First-principles data

With r²SCAN, we obtain for Sc3Se3S [I4132, #214] (wavelength: 1000, thickness: 10) a plasma energy (minimum over polarisation directions) of 2.76 eV, a principal plasma energy ratio ħω_p,mid/ħω_p,max of 1, an optical transmission window width above the lowest-energy plasmon of 0.00 eV, a reflectivity R(λ = 1000 nm) of 9 %, a −ε′/ε″ (1000 nm) of 0.00 and a L* of 62. Calculations on MgSc2S3 [Immm, #71] with r2SCAN+rVV10 yield a plasma energy (minimum over polarisation directions) of 2.77 eV, a principal plasma energy ratio ħω_p,mid/ħω_p,max of 0.92, a solar absorptance αs (flat surface) of 47 %, a light transmittance τv of a layer of thickness 10 nm under daylight illumination of 80 %, a −ε′/ε″ (633 nm) of 1.08 and a reflectivity R(λ = 633 nm) of 56 %. With r²SCAN, we obtain for Sr2Ta5O9 [P4/mmm, #123] a plasma energy (minimum over polarisation directions) of 1.10 eV, a principal plasma energy ratio ħω_p,mid/ħω_p,max of 1, a solar absorptance αs (flat surface) of 63 %, a light transmittance τv of a layer of thickness 10 nm under daylight illumination of 57 %, a −ε′/ε″ (633 nm) of 0.00 and a reflectivity R(λ = 633 nm) of 34 %. With r²SCAN, we obtain for ZnSc8Ti9N18 [P-31m] a plasma energy (minimum over polarisation directions) of 2.61 eV, a principal plasma energy ratio ħω_p,mid/ħω_p,max of 1, a solar absorptance αs (flat surface) of 49 %, a light transmittance τv of a layer of thickness 10 nm under daylight illumination of 72 %, a −ε′/ε″ (633 nm) of 0.00 and a reflectivity R(λ = 633 nm) of 18 %.